Simulation summary

Compound & Space group & Method & Result \\
\hline
ordered W0.5Mo0.5O3 & Amm2 & r²SCAN & switching barrier upper bound 74.4 meV/atom; polar well depth upper bound 74.4 meV/atom; non-polar reference's energy above the crystal 74.4 meV/atom \\
Y13Gd3O24 & C2 & r²SCAN & switching barrier upper bound 167 meV/atom; polar well depth upper bound 167 meV/atom; ideal switching field upper bound 60.5 MV/cm; non-polar reference's energy above the crystal 167 meV/atom \\